Simulation summary

With DFT-r2SCAN, we obtain for BaGa(BO$_3$)F$_2$ (P6$_3$/m, no. 176) (T = 600 K) a frequency below which heat is carried in 100 nm grains (50%) of 60 cm-1 and a frequency below which heat is carried in 100 nm grains (90%) of 288 cm-1. With DFT-r2SCAN, we obtain for ErNbO4 (C2/c) (at 600 K) a frequency below which heat is carried in 100 nm grains (50%) of 82 cm-1 and a frequency below which heat is carried in 100 nm grains (90%) of 410 cm-1. With DFT-r2SCAN, we obtain for YbAgO$_2$ (R$\bar{3}$m, no. 166) (T = 300 K) a frequency below which heat is carried in 100 nm grains (50%) of 89 cm-1 and a frequency below which heat is carried in 100 nm grains (90%) of 186 cm-1. With DFT-r2SCAN, we obtain for BaNd2PtO5 (P4/mbm) (at 300 K) a frequency below which heat is carried in 100 nm grains (50%) of 81 cm-1 and a frequency below which heat is carried in 100 nm grains (90%) of 346 cm-1. With r2SCAN+rVV10, we obtain for Sr3SbN (P63/mmc) (at 300 K) a frequency below which heat is carried in 100 nm grains (50%) of 69 cm-1 and a frequency below which heat is carried in 100 nm grains (90%) of 341 cm-1. Calculations on BaY2Te4 (Pnma) (at 600 K) with r2SCAN+rVV10 yield a frequency below which heat is carried in 100 nm grains (50%) of 40 cm-1 and a frequency below which heat is carried in 100 nm grains (90%) of 92 cm-1. With r2SCAN+rVV10, we obtain for Li$_2$BeSiTe$_4$ (I$\bar{4}$, no. 82) (T = 300 K) a frequency below which heat is carried in 100 nm grains (50%) of 45 cm-1 and a frequency below which heat is carried in 100 nm grains (90%) of 93 cm-1. Calculations on SrMgTe$_2$ (R$\bar{3}$m, no. 166) (T = 300 K) with r2SCAN+rVV10 yield a frequency below which heat is carried in 100 nm grains (50%) of 61 cm-1 and a frequency below which heat is carried in 100 nm grains (90%) of 107 cm-1. Calculations on CuIn$_2$AsS$_2$ (I$\bar{4}$m2, no. 119) (T = 300 K) with DFT-r2SCAN yield a frequency below which heat is carried in 100 nm grains (50%) of 45 cm-1 and a frequency below which heat is carried in 100 nm grains (90%) of 88 cm-1. With DFT-r2SCAN, we obtain for SrTiN2 (P4/nmm) (at 300 K) a frequency below which heat is carried in 100 nm grains (50%) of 112 cm-1 and a frequency below which heat is carried in 100 nm grains (90%) of 479 cm-1. Calculations on KDyS2 (R-3m) (at 300 K) with r2SCAN+rVV10 yield a frequency below which heat is carried in 100 nm grains (50%) of 76 cm-1 and a frequency below which heat is carried in 100 nm grains (90%) of 139 cm-1. With DFT-r2SCAN, we obtain for Zn$_2$MnPd$_2$O$_8$ (C2/m, no. 12) (T = 600 K) a frequency below which heat is carried in 100 nm grains (50%) of 74 cm-1 and a frequency below which heat is carried in 100 nm grains (90%) of 234 cm-1. With r2SCAN+rVV10, we obtain for monoclinic MnSb$_2$S$_4$ (T = 300 K) a frequency below which heat is carried in 100 nm grains (50%) of 44 cm-1 and a frequency below which heat is carried in 100 nm grains (90%) of 147 cm-1. Calculations on CrNbO$_4$ (C2/m, no. 12) (T = 300 K) with r2SCAN+U yield a frequency below which heat is carried in 100 nm grains (50%) of 118 cm-1 and a frequency below which heat is carried in 100 nm grains (90%) of 328 cm-1. Calculations on KCrSe2 (R-3m) (at 300 K) with DFT-r2SCAN yield a frequency below which heat is carried in 100 nm grains (50%) of 93 cm-1 and a frequency below which heat is carried in 100 nm grains (90%) of 149 cm-1. Calculations on KNdSiS$_4$ (P2$_1$, no. 4) (T = 600 K) with r2SCAN+rVV10 yield a frequency below which heat is carried in 100 nm grains (50%) of 36 cm-1 and a frequency below which heat is carried in 100 nm grains (90%) of 197 cm-1. With DFT-r2SCAN, we obtain for Ca$_2$GaNbO$_6$ (P2$_1$/c, no. 14) (T = 600 K) a frequency below which heat is carried in 100 nm grains (50%) of 96 cm-1 and a frequency below which heat is carried in 100 nm grains (90%) of 306 cm-1. Calculations on Co$_3$(BO$_3$)$_2$ (Pnnm, no. 58) (T = 600 K) with r2SCAN+U yield a frequency below which heat is carried in 100 nm grains (50%) of 93 cm-1 and a frequency below which heat is carried in 100 nm grains (90%) of 303 cm-1. With DFT-r2SCAN, we obtain for Sr$_3$CaMn$_2$O$_5$S$_2$ (I$\bar{4}$m2, no. 119) (T = 600 K) a frequency below which heat is carried in 100 nm grains (50%) of 82 cm-1 and a frequency below which heat is carried in 100 nm grains (90%) of 306 cm-1. With r2SCAN+U, we obtain for Ni3PtO2(BO3)2 (C2/m) (at 300 K) a frequency below which heat is carried in 100 nm grains (50%) of 117 cm-1 and a frequency below which heat is carried in 100 nm grains (90%) of 223 cm-1. Calculations on SrTeO4 (Pbcn) (at 300 K) with DFT-r2SCAN yield a frequency below which heat is carried in 100 nm grains (50%) of 62 cm-1 and a frequency below which heat is carried in 100 nm grains (90%) of 273 cm-1. With DFT-r2SCAN, we obtain for type-IV clathrate Si (P6/mmm, no. 191) (T = 300 K) a frequency below which heat is carried in 100 nm grains (50%) of 114 cm-1 and a frequency below which heat is carried in 100 nm grains (90%) of 225 cm-1. Calculations on TiMnCoSn (F-43m) (at 600 K) with DFT-r2SCAN yield a frequency below which heat is carried in 100 nm grains (50%) of 57 cm-1 and a frequency below which heat is carried in 100 nm grains (90%) of 152 cm-1. With DFT-r2SCAN, we obtain for B1 CeN (T = 300 K) a frequency below which heat is carried in 100 nm grains (50%) of 105 cm-1 and a frequency below which heat is carried in 100 nm grains (90%) of 274 cm-1.